Calculations on Ca₄MgSr₅Te₁₀ (space group #166) (gap: HSE06, wavelength: 248, period: 100, width: 27, height: 150) with r2SCAN with the gap of HSE06, with independent particles yield a thin-film refractive index (n) at λ = 248 nm of 2.79 and an extinction coefficient k of the film at 248 nm of 1.58.